Computed values

Compound & Symmetry & Case & Theory & Remark & Magnetization M [μB/atom] \\
\hline
magnesium ditelluride & Pbca, #61 & - & HSEsol & - & 0.00 \\
Th3P4-type La$_{3}$Se$_{4}$ & - & - & r²SCAN & - & 0.00 \\
U$_{2}$Ni$_{9}$Al & Immm, #71 & - & GGA-PBEsol & the magnetic order is undecided & 0.00 \\
RbCeRuH$_{6}$ & F-43m, #216 & - & r²SCAN & - & 0.11 \\
CoPdPt$_{2}$ & R-3m, #166 & - & r²SCAN & - & 0.76 \\
RbSrBi & Pnma, #62 & - & r²SCAN & - & 0.00 \\
Ce$_{3}$Be$_{2}$Si$_{4}$ & C2/m, #12 & - & r²SCAN & - & 0.00 \\
Cs2RhU3O12 & R-3m & - & r²SCAN & - & 0.00 \\
MoH$_{2}$F$_{8}$ & P1, #1 & - & r²SCAN & - & 0.00 \\
MnPtF$_{6}$ & R-3, #148 & under uniaxial strain of +1% in the [11-20] direction & HISS & - & 0.00 \\
C$_{8}$H$_{7}$CoN$_{3}$O$_{2}$S$_{2}$ & P-1, #2 & - & r2SCAN+rVV10 & - & 0.00 \\
AgMg2InSe4 & Cm & - & r2SCAN+rVV10 & - & 0.00 \\
Ba$_{4}$Nb$_{25}$O$_{40}$ & P2/m, #10 & - & r²SCAN & - & 0.00 \\
InAlO$_{3}$ & R32, #155 & - & r²SCAN & - & 0.00 \\
Heusler VRu$_{2}$Si & - & - & GGA-PBEsol & not the ground state & 0.21 \\
ilmenite TiSnO$_{3}$ & - & - & r²SCAN & - & 0.00 \\
CaPd$_{3}$V$_{4}$O$_{12}$ & R-3, #148 & - & r2SCAN+U & - & 0.20 \\
AgTaSb$_{2}$S$_{6}$ & P2$_{1}$/c, #14 & - & r2SCAN+rVV10 & - & 0.00 \\
YAlC & P4/nmm, #129 & - & r²SCAN & - & 0.00 \\
CrVF$_{6}$ & R-3, #148 & - & r2SCAN+U & - & 0.62 \\
NiInCr$_{4}$Se$_{8}$ & F-43m, #216 & - & r²SCAN & - & 0.00 \\
V$_{2}$Zn$_{5}$In & C222, #21 & - & WC & - & 0.62 \\
distorted trirutile CrTa$_{2}$O$_{6}$ & - & - & r2SCAN+U & - & 0.00 \\
Dy$_{2}$MnSbO$_{7}$ & Imma, #74 & - & r2SCAN+U & 4f moments left out; the magnetic order is undecided & 0.00 \\